DFT results

At the r²SCAN level, monoclinic Bi2InTe4I in C2/m shows a unit cell volume (Z = 2) of 572.2 Å³ and a volume per atom of 35.76 Å³. At the r²SCAN level, Zn4AlAsS4 in Cmc21 shows a unit cell volume of 810.4 Å³ and a number of atoms in the cell of 40. At the PET-OMat-S (machine-learned potential) level, Ag4SbAs in P4mm shows a unit cell volume of 122.5 Å³ and a number of atoms in the cell of 6. According to r2SCAN+rVV10, monoclinic RbNa2Tl3I6 in C2/m has a unit cell volume (Z = 2) of 962.9 Å³. At the r²SCAN level, trigonal Ti8Ge2C3N3 in P-3m1 shows a unit cell volume of 182.4 Å³ and a number of formula units Z of 1. According to mBEEF, orthorhombic RbMg3ZnPAs2 in Pmm2 has a unit cell volume (8 atoms) of 196.7 Å³. According to HSE06, monoclinic Hg3HfSe2Br6 in P2_1/c has a unit cell volume of 768.2 Å³ and a number of formula units Z of 2. At the r2SCAN+rVV10 level, monoclinic AlTiSe3 in Pm shows a unit cell volume of 227.6 Å³ and a number of formula units Z of 2. According to PBE, orthorhombic TaNb in Cmmm has a unit cell volume of 72.82 Å³, a number of formula units Z of 2 and a volume per atom of 18.21 Å³. According to PET-OMat-S (machine-learned potential), cubic MgTiNi2 in Fm-3m has a unit cell volume (16 atoms) of 217.3 Å³. According to r2SCAN+rVV10, tetragonal PrMnO4 in I4_1/amd has a unit cell volume (24 atoms) of 345.6 Å³. At the PBE level, tetragonal SrCaCo2O4 in I4/mmm shows a unit cell volume of 201.3 Å³ and a number of atoms in the cell of 16. At the r2SCAN+rVV10 level, NbPd2 in I4/mmm shows a unit cell volume of 94.43 Å³, a number of formula units Z of 2 and a volume per atom of 15.74 Å³. According to LDA+U, trigonal RbNiO6I in P312 has a unit cell volume (Z = 1) of 132.2 Å³. According to r2SCAN+rVV10, hexagonal LiIO3 in P6_3 has a unit cell volume of 129.2 Å³ and a number of atoms in the cell of 10. According to r²SCAN, monoclinic Ca4Rh4Si3 in C2/c has a unit cell volume (44 atoms) of 842.6 Å³. At the r²SCAN level, cubic NaBaAlTeO6 in F-43m shows a unit cell volume of 467.2 Å³, a number of formula units Z of 4 and a volume per atom of 11.68 Å³. According to PBEsol, monoclinic ScNbO4 in C2/m has a unit cell volume of 325.7 Å³ and a number of atoms in the cell of 24. At the PBEsol level, wurtzite CdO in P6_3mc shows a unit cell volume (4 atoms) of 65.18 Å³. At the PBE level, monoclinic BeHBO3 in P2_1 shows a unit cell volume (12 atoms) of 86.64 Å³ and a volume per atom of 7.220 Å³. At the PBEsol level, monoclinic ZnHg2S3 in Cc shows a unit cell volume (Z = 4) of 555.9 Å³ and a volume per atom of 23.16 Å³. According to r²SCAN, NaIrBi in P4/nmm has a unit cell volume of 137.0 Å³ and a number of atoms in the cell of 6. At the r²SCAN level, Mn5Si3-type Zr5Si3 shows a unit cell volume (16 atoms) of 308.3 Å³ and a volume per atom of 19.27 Å³. According to r²SCAN, Cu4Ge3O8(AsO4) in Pmm2 has a unit cell volume of 248.4 Å³, a number of formula units Z of 1 and a volume per atom of 12.42 Å³.